First-principles data

r2SCAN+rVV10 run on tetragonal FIRa [No. 129] finished: energy separation between the two highest valence bands = 0.00 eV
r2SCAN+rVV10 run on trigonal As3Ba6Br2Cl [No. 164] finished: energy separation between the two highest valence bands = 0.00 eV